First-principles data

r2SCAN run on BaYb2Mo4O16 (C2/c) finished: field gradient Vzz (Ba) = -14.4 ×10²¹ V/m², field gradient's asymmetry (Ba) = 0.65, quadrupole coupling size (Ba) = 82.2 MHz, highest NQR line (Ba) = 43.9 MHz
r2SCAN run on tetragonal Sc₈BiSb₅ (#82) finished: field gradient Vzz (Bi) = 11.6 ×10²¹ V/m², field gradient's asymmetry (Bi) = 0.00, quadrupole coupling size (Bi) = 118 MHz, highest NQR line (Bi) = 19.7 MHz
r²SCAN+rVV10 run on tetragonal Tl₂HgSnS₄ (#121) finished: field gradient Vzz (Tl) = -6.53 ×10²¹ V/m², field gradient Vzz (Sn) = -3.55 ×10²¹ V/m², field gradient's asymmetry (Sn) = 0.00, field gradient Vzz (S) = 10.1 ×10²¹ V/m², field gradient's asymmetry (S) = 0.93
r2SCAN run on tetragonal Ca₂Pd₃CuAl₄ (#115) finished: field gradient Vzz (Ca) = 0.94 ×10²¹ V/m², field gradient's asymmetry (Ca) = 0.18, quadrupole coupling size (Ca) = 0.926 MHz, highest NQR line (Ca) = 0.198 MHz, field gradient Vzz (Cu) = 3.43 ×10²¹ V/m², field gradient's asymmetry (Cu) = 0.00